CdGeS (Imm2) (start: r²SCAN, carriers: electrons) was studied in G₀W₀@r²SCAN, with spin-orbit coupling where it matters, averaged at 300 K, over all directions, where its average electron effective mass (G0W0) equals 0.11 m0.